First-principles data

Al4Si6Y3 in P-3m1 by DFT (r2SCAN) → permittivity at 633 nm (ε1) 6.7, permittivity at 633 nm (ε2) 20
AgAuSn in R-3m by DFT (r2SCAN) → permittivity at 633 nm (ε1) -8.9, permittivity at 633 nm (ε2) 15